First-principles data

At the hybrid DFT (HSE06) level, Na₃MnIn₃S₈ in R3̄m shows a calculated direct gap Eg^dir of 1.48 eV.
At the hybrid DFT (HSE06) level, the neutral Nᵢ defect in Hf₂TiGe₂ in P4/mbm (30-atom host supercell) shows an electronic density of states near the Fermi level (within about 0.4 eV) of 0.449 states/eV per atom.
According to DFT (r2SCAN), NbW₂MoB₄ in Amm2 has a Nb 4d electron count per atom (filled states) of 4.2, an occupied Nb 4d band center relative to the Fermi level of -3.90 eV, a W 5d electron count per atom (filled states) of 4.9, an occupied W 5d band center relative to the Fermi level of -3.99 eV, a Mo 4d electron count per atom (filled states) of 5.2 and an occupied Mo 4d band center relative to the Fermi level of -3.81 eV.
According to r2SCAN+rVV10, Ca₇Bi₃O₂ in Cmmm has a shortest Ca–O bond length of 2.33 Å and a shortest Ca–Bi bond length of 3.30 Å.